With r2SCAN+rVV10, we obtain for TiAl (101)/YAlO$_3$ (001) an interface spacing of 1.71 Å. With r2SCAN, we obtain for monoclinic Sc$_3$Cu$_4$Ga$_2$ (C2/m, #12) a DOS(E$_F$) of 0.47 per eV per atom.